Compound  Space group  Functional  Result
cesium zinc iodide (CsZn2I5)  #5  HSE12+SOC  cell volume (16 atoms) 715.5 Å³
SrAg2GeSi  I4mm  MS-PBEl  cell volume (10 atoms) 208.1 Å³